With HSE06 hybrid DFT, we obtain for RbNaCeO3 (space group P21/m) a theoretical band-gap energy of 4.16 eV.
With HSE06 hybrid DFT, we obtain for Mg3V2O8 (space group R-3m) a theoretical band-gap energy of 4.98 eV. As measured, Mg3V2O8 (Cmce) has an optical gap of 3.85 eV (fundamental absorption boundary, optical absorption).
Calculations on Zr2Au4Zn3 (space group C2/m) with r2SCAN meta-GGA yield a theoretical band-gap energy of 0.00 eV.
With HSEsol, we obtain for ZrNbWPd (space group Immm) (-1% uniaxial strain along [010]) a theoretical band-gap energy of 0.00 eV.